{"formula": "Cu3S4Ti", "sg": "I-42m", "xc": "r2SCAN", "hull distance [meV per atom]": 30, "cohesive energy per atom [eV atom⁻¹]": 4.26, "Fermi-level density of states [per eV per atom]": 0.75, "bare electronic specific heat coefficient γ [mJ/(mol K²)]": 14.16, "crystal density [g/cm³]": 4.14}
{"formula": "Pd2Ti", "sg": "I4/mmm", "xc": "r2SCAN", "hull distance [meV per atom]": 0.0, "cohesive energy per atom [eV atom⁻¹]": 4.94, "Fermi-level density of states [per eV per atom]": 0.65, "bare electronic specific heat coefficient γ [mJ/(mol K²)]": 4.62, "crystal density [g/cm³]": 9.48}
{"formula": "trivanadium tetrasulfide (V3S4)", "sg": "P6_3/m", "xc": "r2SCAN", "vibrational entropy at 50 K [J/(mol K)]": 9.1, "vibrational entropy at 100 K [J/(mol K)]": 39.9, "vibrational entropy at 200 K [J/(mol K)]": 112.0, "vibrational entropy at 298 K [J/(mol K)]": 169.4, "vibrational entropy at 600 K [J/(mol K)]": 282.8, "vibrational entropy at 1000 K [J/(mol K)]": 370.3}
{"formula": "V2OF4", "sg": "C2/c", "xc": "r2SCAN+U", "vibrational entropy at 50 K [J/(mol K)]": 6.3, "vibrational entropy at 100 K [J/(mol K)]": 29.4, "vibrational entropy at 200 K [J/(mol K)]": 88.2, "vibrational entropy at 298 K [J/(mol K)]": 139.3, "vibrational entropy at 600 K [J/(mol K)]": 247.8, "vibrational entropy at 1000 K [J/(mol K)]": 333.9}
{"formula": "lithium ruthenate (Li2RuO3)", "sg": "Immm", "xc": "PBEsol+DMFT", "γel [mJ/(mol K²)]": 25.008}
{"formula": "LaNi2SbN", "sg": "Cmcm", "xc": "PBEsol+DMFT", "γel [mJ/(mol K²)]": 10.265}
{"formula": "Ag4Al7", "sg": "Cm", "xc": "r2SCAN", "hull distance [meV per atom]": 61, "cohesive energy per atom [eV atom⁻¹]": 3.30, "Fermi-level density of states [per eV per atom]": 0.30, "bare electronic specific heat coefficient γ [mJ/(mol K²)]": 7.7, "crystal density [g/cm³]": 5.69}
{"formula": "RuCo2Ni", "sg": "Cm", "case": "at 16 GPa", "xc": "PBEsol+DMFT", "γel [mJ/(mol K²)]": 28.960}